DFT results

When a tetragonal TaMoN(001) contact on monoclinic ScNbO4(010) is calculated with r2SCAN+rVV10 with HSE06 band edges (remark: this method failed a lab check: a barrier's change between two metals on one substrate), the electron barrier is 0.869 eV and the hole barrier is 4.27 eV.
We ran HSE06 + SOC on valence-band holes in BrCsF6 (R-3) (remark: The holes are so heavy that they may hop rather than move in bands, which the calculation assumes) and found that its Seebeck coefficient at 900 K (doping 1e+18 per cm³) is 835 μV/K, its Seebeck coefficient at 900 K (doping 1e+19 per cm³) is 637 μV/K, its Seebeck coefficient at 900 K (doping 1e+20 per cm³) is 438 μV/K and its Seebeck coefficient at 900 K (doping 1e+21 per cm³) is 236 μV/K.
We ran r2SCAN meta-GGA on La6TaO12 (R-3) and found that its formation energy is -3.5 eV per atom.
When a Mn monovacancy (VMn) in AlMnSi (I4mm) (at the allowed chemical potentials that minimize its formation energy) is calculated with r2SCAN with HSE06 band edges (remark: further charges may be stable), the formation energy with Fermi level at valence band top (charge -1) is 2.78 eV.
We ran r2SCAN+U and HSE06 on Ni2O6WZn (R3) and found that its highest polar longitudinal frequency is 831 cm-1.
When Gd2Ge3Zn6 (P-62m) is calculated with r2SCAN meta-GGA, the permittivity at 633 nm (ε1) is 19 and the permittivity at 633 nm (ε2) is 33.
When GePS2Y4 (P2/m) is calculated with r2SCAN meta-GGA, the absorption of a small sphere in water (400 to 700 nm) is 15 μm²/μm³ and the absorption of a small sphere in water (700 to 1350 nm) is 12 μm²/μm³.
We ran PET-MAD-S 1.6 (machine-learned potential) on Al6Cu3Hf2Sc (C2/m) and found that its shear modulus (Hill average) is 70.55 GPa, its Young's modulus (Hill average) is 172.7 GPa, its highest zone-centre vibration of the computed cell is 392.8 cm⁻¹, its energy of mixing from HfCuAl2 and ScCuAl2 in the P4/mmm structure is -6.550 meV/atom, its Poisson's ratio (Hill average) is 0.224 and its longitudinal speed of sound in a polycrystal is 5.470 km/s.
We ran r2SCAN meta-GGA on η-carbide-type Cu2OTi4 and found that its highest mode slope is 7.4 cm-1/GPa, its highest mode Gruneisen parameter is 2.59 and its bulk modulus is 161 GPa.
When CFe2Ge2ScZr (Cm) is calculated with r2SCAN meta-GGA, the quadrupole coupling size (Zr) is 14.4 MHz, the highest NQR line (Zr) is 3.86 MHz, the field gradient Vzz (C) is -1.67 ×10²¹ V/m² and the field gradient's asymmetry (C) is 0.48.
When a Sc-on-Mg substitution (ScMg) in Al2MgO6Ti (R3) is calculated with r2SCAN with HSE06 band edges (remark: further charges may be stable), the zero phonon line (hole capture at charge 0) is 4.04 eV, the relaxation energy (hole capture at charge 0) is 0.91 eV, the mean phonon energy (hole capture at charge 0) is 82 meV, the lower bound on the Huang Rhys factor (hole capture at charge 0) is 11.1, the classical barrier to nonradiative capture (hole capture at charge 0) is 2.71 eV and the emission peak if radiative (hole capture at charge 0) is 3.13 eV.
We ran r2SCAN+rVV10 on Rb4S5Tl2 (P-1) and found that its electrons per atom (filled shells, Rb 4p) is 6.0, its band centre from the valence band top (filled shells, Rb 4p) is -10.32 eV, its electrons per atom (filled shells, Tl 6s) is 1.2, its band centre from the valence band top (filled shells, Tl 6s) is -6.18 eV, its electrons per atom (filled shells, Tl 6p) is 1.6 and its electrons per atom (filled shells, S 3p) is 4.9.
We ran r2SCAN meta-GGA on Si2Ta2Y (I4/mmm) and found that its nearest neighbours (Si–Si) is 2.38 Å, its nearest neighbours (Ta–Si) is 2.64 Å and its nearest neighbours (Y–Si) is 3.08 Å.
We ran r2SCAN + SOC on valence-band holes in Li2O3Pb (C2/c) and found that its Seebeck coefficient at 600 K (doping 1e+18 per cm³) is 864 μV/K, its Seebeck coefficient at 600 K (doping 1e+19 per cm³) is 666 μV/K, its Seebeck coefficient at 600 K (doping 1e+20 per cm³) is 468 μV/K and its Seebeck coefficient at 600 K (doping 1e+21 per cm³) is 270 μV/K.
When conduction-band electrons in Cl3Er (C2/m) is calculated with HSE06 hybrid DFT, the highest power factor over relaxation time (300 K) is 15 ×10¹⁰ W/(m K² s), the highest power factor over relaxation time (600 K) is 33 ×10¹⁰ W/(m K² s) and the highest power factor over relaxation time (900 K) is 45 ×10¹⁰ W/(m K² s).
When Au2Li5Tl (I4/mmm) is calculated with r2SCAN meta-GGA, the calculated band gap is 0.0 eV.